Simulation summary

compound & theory & remark & result \\
\hline
bilayer SnSb2Te4 & r²SCAN+rVV10 & - & layer-breathing force constant per unit area (K$_{z}$) 31.3 GPa/nm; interlayer shear force constant per unit area 17.1 GPa/nm; van der Waals gap (nucleus to nucleus) 2.93 angstrom \\
2L-CuC$_{3}$NH$_{4}$I & r²SCAN+rVV10 & this method failed a lab check: normal stiffness & layer-breathing force constant per unit area (K$_{z}$) 33.0 GPa/nm \\
2L-Nb$_{2}$SiTe$_{4}$ & r²SCAN+rVV10 & - & layer-breathing force constant per unit area (K$_{z}$) 50.1 GPa/nm; interlayer shear force constant per unit area 15.4 GPa/nm; van der Waals gap (nucleus to nucleus) 3.43 angstrom \\
2L-Bi$_{2}$S$_{3}$ & r²SCAN+rVV10 & - & layer-breathing force constant per unit area (K$_{z}$) 39.4 GPa/nm; interlayer shear force constant per unit area 16.4 GPa/nm; van der Waals gap (nucleus to nucleus) 2.79 angstrom \\
2L-MgIn$_{2}$Se$_{4}$ & r²SCAN+rVV10 & - & layer-breathing force constant per unit area (K$_{z}$) 39.8 GPa/nm; interlayer shear force constant per unit area 9.58 GPa/nm; van der Waals gap (nucleus to nucleus) 3.14 angstrom \\
2L-TaRuSe$_{4}$ & r²SCAN+rVV10 & - & layer-breathing force constant per unit area (K$_{z}$) 58.5 GPa/nm; interlayer shear force constant per unit area 20.6 GPa/nm; van der Waals gap (nucleus to nucleus) 2.651 angstrom \\
bilayer Sb2S2O & r²SCAN+rVV10 & this method failed a lab check: normal stiffness & layer-breathing force constant per unit area (K$_{z}$) 77.3 GPa/nm \\
2L-SbAsO$_{3}$ & r²SCAN+rVV10 & this method failed a lab check: normal stiffness & layer-breathing force constant per unit area (K$_{z}$) 73.6 GPa/nm \\
bilayer CoC2N2S2 & r²SCAN+rVV10 & this method failed a lab check: normal stiffness & layer-breathing force constant per unit area (K$_{z}$) 47.1 GPa/nm \\